DFT results

| compound | space group | system | method | remark | result |
|---|---|---|---|---|---|
| Sr3MgSb2O9 | P-3m1 | electrons | HSE06+SOC | - | S at carrier concentration 1e+18 cm⁻³ and T = 900 K -483 μV/K; S at carrier concentration 1e+19 cm⁻³ and T = 900 K -288 μV/K; S at carrier concentration 1e+20 cm⁻³ and T = 900 K -118 μV/K |
| strontium cobalt nickel germanide (SrCoNiGe<sub>2</sub>) | #119 | - | r2SCAN | - | N_4d(E<sub>F</sub>) of Sr in states/(eV·Sr atom) 0.27; N_3d(E<sub>F</sub>) of Co in states/(eV·Co atom) 0.51; N_3d(E<sub>F</sub>) of Ni in states/(eV·Ni atom) 0.44; N_4s(E<sub>F</sub>) of Ge in states/(eV·Ge atom) 0.030; N_4p(E<sub>F</sub>) of Ge in states/(eV·Ge atom) 0.30 |
| Cr(Se<sub>2</sub>O<sub>5</sub>)(HSeO<sub>3</sub>) | #14 | - | r2SCAN+U | - | energy above the convex hull 0.0 meV per atom; D<sub>calc</sub> 3.91 g/cc |
| lanthanum silver sulfide (LaAg<sub>3</sub>S<sub>3</sub>) | #148 | holes | r2SCAN+SOC | - | S at carrier concentration 1e+18 cm⁻³ and T = 900 K 789 μV/K; S at carrier concentration 1e+19 cm⁻³ and T = 900 K 591 μV/K; S at carrier concentration 1e+20 cm⁻³ and T = 900 K 393 μV/K; S at carrier concentration 1e+21 cm⁻³ and T = 900 K 196 μV/K |
| gallium hafnium sulfide (GaHf<sub>4</sub>S<sub>8</sub>) | #216 | - | r2SCAN | - | bare Drude plasma energy 2.90 eV; lowest-energy plasmon 1.61 eV; extent of the optically clear region above the plasmon energy 0.00 eV; total solar absorptance of an opaque surface 63 %; daylight transmittance of a 10 nm film 85 %; mean imaginary part of the interband dielectric function from 800 to 2500 nm 11 |
| gold gallium sulfide (AuGaS<sub>2</sub>) | #7 | - | r2SCAN shifted to the HSE06 gap | - | computed onset energy in excess of the band gap E<sub>g</sub> 0.54 eV; photon energy at which the direct absorption coefficient reaches 10 μm⁻¹ 3.05 eV; linear absorption coefficient (direct transitions, 589 nm) 0.14 per μm; ideal solar conversion efficiency of a 0.5 micron thick PV cell without phonon-assisted absorption 12.3 % |
| C<sub>10</sub>H<sub>6</sub>CaN<sub>4</sub>O<sub>4</sub> | #141 | holes | r2SCAN+SOC | The holes are so heavy that they may hop rather than move in bands, which the calculation assumes | S at carrier concentration 1e+18 cm⁻³ and T = 600 K 796 μV/K; S at carrier concentration 1e+19 cm⁻³ and T = 600 K 598 μV/K; S at carrier concentration 1e+20 cm⁻³ and T = 600 K 399 μV/K; S at carrier concentration 1e+21 cm⁻³ and T = 600 K 196 μV/K |
| rubidium samarium molybdenum oxide (RbSmMo<sub>2</sub>O<sub>8</sub>) | #60 | Nb-on-Mo substitution | r2SCAN with HSE06 band edges | further charges may be stable; 4f levels left out | transition level (+/-) above E<sub>v</sub> 1.47 eV; transition level (+/-) below E<sub>c</sub> 3.64 eV |
| zirconium tin telluride (ZrSnTe<sub>4</sub>) | #36 | - | r2SCAN+D3(BJ) | - | E<sub>f</sub> -0.64 eV/atom |
| lanthanum diantimonide (LaSb<sub>2</sub>) | #64 | - | r2SCAN+rVV10 | - | Fermi-level DOS including spin-orbit effects 0.28 per eV per atom |
| intermetallic TiAu<sub>2</sub> | #139 | - | PBE0 | - | Ti spin moment 0.81 μ_B |
| Fm-3m ErSb(100) on P42/mnm RuIn3(001) | - | - | r2SCAN+rVV10 with HSE06 band edges | this method failed a lab check: a barrier's change between two metals on one substrate; 4f levels left out | n-type Schottky barrier 0.416 eV; p-type Schottky barrier 0.143 eV |
| TaNb<sub>6</sub>C<sub>3</sub>N<sub>4</sub> | #8 | neutral interstitial B atom, 42-atom supercell, referenced to the pure elements | BEEF-vdW | doubtful: it includes the strain energy of another functional's geometry | formation energy E<sub>f</sub> -1.73 eV |
| YbBi<sub>2</sub>O<sub>4</sub>Cl | #123 | - | r2SCAN | - | E<sub>f</sub> -2.10 eV/atom |
| magnesium tantalum rhodium antimonide (MgTa<sub>2</sub>Rh<sub>3</sub>Sb<sub>3</sub>) | #9 | - | r2SCAN | - | E<sub>f</sub> -0.66 eV/atom |
| lutetium plutonium oxide (LuPu<sub>2</sub>O<sub>4</sub>) | #227 | - | r2SCAN+U | - | atomic volume 16.7 A^3/atom |